Simulation summary

With r²SCAN+rVV10, we obtain for monolayer WTe2 stacked on monolayer MoTeS (remark: unreliable, as it has next to no gap) an areal binding energy of 18.13 meV/Å^2, a vertical distance between the layers of 3.558 Å and an interface dipole potential step of -0.229 eV.